europium nickel antimonide EuNi2Sb2 [I4/mmm, No. 139], (001) face
functional: RPBE
adsorption energy of atomic hydrogen at the GGA-RPBE level: 0.06 eV

hafnium manganese arsenide HfMnAs2 [P-3m1, No. 164], (10-10) face
functional: RPBE
adsorption energy of atomic hydrogen at the GGA-RPBE level: -0.09 eV

uranium copper arsenide UCuAs2 [P4/nmm, No. 129], (112) face
functional: RPBE
adsorption energy of atomic hydrogen at the GGA-RPBE level: -0.63 eV

manganese indium carbide Mn3InC [Pm-3m, No. 221], (100) face
functional: RPBE
adsorption energy of atomic hydrogen at the GGA-RPBE level: -0.03 eV
RPBE Ead(CH3): 0.99 eV
H adsorption energy minus CH3 adsorption energy (RPBE): -1.02 eV

Ba-Rh compound BaRh2 [P63/mmc, No. 194], (10-10) face
functional: RPBE
adsorption energy of atomic hydrogen at the GGA-RPBE level: -0.77 eV

chromium iron phosphide CrFeP2 [Pmn21, No. 31], (101) face
functional: RPBE
adsorption energy of atomic hydrogen at the GGA-RPBE level: -0.09 eV

Pa-Au-Al compound PaAu2Al [Fm-3m, No. 225], (110) face
functional: RPBE
adsorption energy of atomic hydrogen at the GGA-RPBE level: -0.40 eV

cobalt nickel germanide Co2Ni4Ge3 [P63/mcm, No. 193], (10-10) face
functional: RPBE
adsorption energy of atomic hydrogen at the GGA-RPBE level: -0.47 eV
RPBE Ead(CH3): 0.90 eV
H adsorption energy minus CH3 adsorption energy (RPBE): -1.37 eV

magnesium platinum silicide MgPtSi [Pnma, No. 62], (101) face
functional: RPBE
adsorption energy of atomic hydrogen at the GGA-RPBE level: -0.03 eV
RPBE Ead(CO): -0.77 eV
H adsorption energy minus CO adsorption energy (RPBE): 0.75 eV

Gd3CoNi [C2/m], (001) surface
functional: RPBE
adsorption energy of atomic hydrogen at the GGA-RPBE level: -0.66 eV
adsorption energy of atomic nitrogen at the GGA-RPBE level: -1.43 eV
ΔE_H* − ΔE_N* (RPBE): 0.77 eV